First-principles data

W(110) on LiNbO3(11−20) (lithium niobate structure)
functional: r2SCAN+rVV10
remark: this method failed a lab check: a work of adhesion's change between two substrates
work of separation: 2.08 J/m²
work of adhesion (at most twice the metal's surface energy): 2.08 J/m²
contact angle: 118 degrees

C2/m As$_{2}$Te$_{3}$(001)/Fm-3m SrF$_{2}$(111)
functional: r2SCAN+rVV10
work of separation: 0.26 J/m²
shortest distance across: 2.95 Å
interface dipole: 0.20 eV

P4/nmm Bi2OS2(001) on Fm-3m GeTe(100)
functional: r2SCAN+rVV10
work of separation: 0.35 J/m²
shortest distance across: 3.30 Å

Pm-3m TmIn$_{3}$(110)/F-43m SiGe(110)
functional: r2SCAN+rVV10
remark: this method failed a lab check: work of separation
work of separation: 1.94 J/m²

P2$_{1}$/c SrBiO$_{3}$(010)/Pm-3m BaSnO$_{3}$(110)
functional: r2SCAN+rVV10
work of separation: 2.47 J/m²
shortest distance across: 2.04 Å
interface dipole: -0.500 eV

R-3m Ge$_{4}$As$_{2}$Te$_{7}$(0001)/Immm Sr$_{2}$PdO$_{3}$(001)
functional: r2SCAN+rVV10
work of separation: 0.437 J/m²
shortest distance across: 3.22 Å
interface dipole: 1.17 eV

Pca2$_{1}$ CoAsS(010)/P2$_{1}$/c ZnAs$_{2}$(100)
functional: r2SCAN+rVV10
work of separation: 0.95 J/m²
shortest distance across: 2.40 Å
interface dipole: 0.74 eV

P4$_{2}$/mmc PtS(101)/C2/c Rb$_{2}$PaF$_{7}$(20-1)
functional: r2SCAN+rVV10
work of separation: 0.647 J/m²
shortest distance across: 2.13 Å
interface dipole: 0.950 eV

P-6m2 WC(10-11)/R3m MoS$_{2}$(0001)
functional: r2SCAN+rVV10
remark: this method failed a lab check: work of separation
work of separation: 1.57 J/m²

Pnma Rb2ZnCl4(001) on F-43m SiGe(110)
functional: r2SCAN+rVV10
work of separation: 0.325 J/m²
shortest distance across: 2.32 Å
interface dipole: -1.35 eV

Pm-3m TmMg(100)/C2/m NbTe$_{2}$(20-1)
functional: r2SCAN+rVV10
work of separation: 2.02 J/m²
shortest distance across: 2.88 Å
contact potential: -1.95 eV

F-43m TiPtGe(100)/C2/m Ga$_{2}$O$_{3}$(100)
functional: r2SCAN+rVV10
work of separation: 0.84 J/m²
shortest distance across: 2.30 Å
interface dipole: 0.21 eV